Computed values

Within r2SCAN + spin-orbit coupling, PdIr2S4 (Pnma) is found to have a spin splitting ΔEVB of 0.00 meV, a valence-band spin-splitting coefficient α of 0.00 eV Å, a CB spin splitting of 0.00 meV and a spin-splitting coefficient α for conduction electrons of 0.00 eV Å.